Q: What does PBEsol give for BaZnAsH [P3m1]?
A: The atomic volume is 19.8 Å³ per atom.

Q: What does r2SCAN give for La2AuGa [P21/m]?
A: The Au–Ga nearest-neighbor distance is 2.91 Å and the La–Au nearest-neighbor distance is 3.18 Å.

Task: estimate the r2SCAN result for rhombohedral Al4BNP4 [R3m].
Answer: atomic volume 16.6 Å³ per atom

Task: estimate the HSE06 + spin-orbit coupling result for electrons in Ba2SnOF6 [Cc].
Answer: max. power factor/τ (T = 300 K) 3.4 ×10¹⁰ W/(m K² s), max. power factor/τ (T = 600 K) 9.1 ×10¹⁰ W/(m K² s) and max. power factor/τ (T = 900 K) 16 ×10¹⁰ W/(m K² s)

Q: What does r2SCAN give for Sr3Ga3TaSi2O14 [P321]?
A: The theoretical minimum direct energy gap is 4.77 eV.

Task: estimate the r²SCAN+rVV10 with HSE06 band edges result for H(i) in monoclinic Ta3SBr7 [Cm] (growth conditions giving the lowest defect formation energy).
Answer: midgap formation energy 1.28 eV

Q: What does r²SCAN+rVV10 give for monoclinic Tl2CaThTe4 [P2/m]?
A: The theoretical minimum direct energy gap is 1.06 eV and the theoretical E_gap with SO coupling is 0.89 eV.

Task: estimate the HSE06 result for tetragonal Ti3Nb2Cu [P4/mmm].
Answer: theoretical band gap 0.00 eV